When rhombohedral In₂BaAs₂ (R-3m) is calculated with r2SCAN+rVV10, the field gradient Vzz (Ba) is -1.62 ×10²¹ V/m², the field gradient's asymmetry (Ba) is 0.00, the quadrupole coupling size (Ba) is 9.25 MHz, the highest NQR line (Ba) is 4.63 MHz, the field gradient Vzz (In) is -10.1 ×10²¹ V/m² and the field gradient's asymmetry (In) is 0.00. When tetragonal InZn₃Zr₁₂ (P4/mmm) is calculated with r2SCAN, the field gradient Vzz (In) is 0.80 ×10²¹ V/m², the field gradient's asymmetry (In) is 0.00, the quadrupole coupling size (In) is 14.9 MHz and the highest NQR line (In) is 2.49 MHz. We ran r2SCAN on orthorhombic Pd₅BaSi₂ (Immm) and found that its field gradient Vzz (Ba) is -6.17 ×10²¹ V/m², its field gradient's asymmetry (Ba) is 0.90, its quadrupole coupling size (Ba) is 35.2 MHz, its highest NQR line (Ba) is 19.8 MHz, its field gradient Vzz (Si) is 2.59 ×10²¹ V/m² and its field gradient's asymmetry (Si) is 0.38. When anti-Ruddlesden-Popper Ca₄P₂O is calculated with r2SCAN, the field gradient Vzz (P) is -2.19 ×10²¹ V/m², the field gradient's asymmetry (P) is 0.00, the field gradient Vzz (O) is 4.01 ×10²¹ V/m², the field gradient's asymmetry (O) is 0.00, the quadrupole coupling size (O) is 2.48 MHz and the highest NQR line (O) is 0.745 MHz. When Y2Ni2Al (C2/c) is calculated with r2SCAN, the field gradient Vzz (Al) is -1.10 ×10²¹ V/m², the field gradient's asymmetry (Al) is 0.53, the quadrupole coupling size (Al) is 3.89 MHz and the highest NQR line (Al) is 1.11 MHz. When tetragonal NiMg₃Sc₄ (P4/mmm) is calculated with r2SCAN, the field gradient Vzz (Ni) is 0.16 ×10²¹ V/m², the field gradient's asymmetry (Ni) is 0.00, the quadrupole coupling size (Ni) is 0.634 MHz and the highest NQR line (Ni) is 0.317 MHz. When monoclinic Tl₃LiK₂I₆ (C2/m) is calculated with r2SCAN+rVV10, the field gradient Vzz (K) is 0.37 ×10²¹ V/m², the field gradient's asymmetry (K) is 0.57, the quadrupole coupling size (K) is 0.536 MHz, the highest NQR line (K) is 0.282 MHz, the field gradient Vzz (Li) is 0.041 ×10²¹ V/m² and the field gradient's asymmetry (Li) is 0.14. When tetragonal IrTiCa (P4/nmm) is calculated with r2SCAN, the field gradient Vzz (Ca) is -0.73 ×10²¹ V/m², the field gradient's asymmetry (Ca) is 0.00, the quadrupole coupling size (Ca) is 0.717 MHz, the highest NQR line (Ca) is 0.154 MHz, the field gradient Vzz (Ti) is 2.63 ×10²¹ V/m² and the field gradient's asymmetry (Ti) is 0.00. We ran r2SCAN on hexagonal Ti₁₀Ge₃Si₃ (P-62m) and found that its field gradient Vzz (Ge) is 8.15 ×10²¹ V/m², its field gradient's asymmetry (Ge) is 0.64, its quadrupole coupling size (Ge) is 38.6 MHz, its highest NQR line (Ge) is 6.22 MHz, its field gradient Vzz (Si) is 3.06 ×10²¹ V/m² and its field gradient's asymmetry (Si) is 0.71. We ran r2SCAN+rVV10 on monoclinic C₃H₅N₄NaO₆ (P2₁/c) and found that its field gradient Vzz (Na) is 0.70 ×10²¹ V/m², its field gradient's asymmetry (Na) is 0.70, its quadrupole coupling size (Na) is 1.77 MHz and its highest NQR line (Na) is 0.953 MHz. We ran r2SCAN on Fr2Tl3F5 (C2/m) and found that its field gradient Vzz (Fr) is 3.88 ×10²¹ V/m² and its field gradient's asymmetry (Fr) is 0.16. When triclinic NbW₃P₆O₂₄ (P1) is calculated with r2SCAN+U, the field gradient Vzz (Nb) is 2.31 ×10²¹ V/m², the field gradient's asymmetry (Nb) is 0.40, the quadrupole coupling size (Nb) is 17.8 MHz and the highest NQR line (Nb) is 2.94 MHz.